DFT results

With HSE06+D3, we obtain for C8H8ClNO6 (P-1) (at 6 GPa) a longest distance from H to its first shell of neighbours of 1.082 Å and a change in volume of -19.05 %.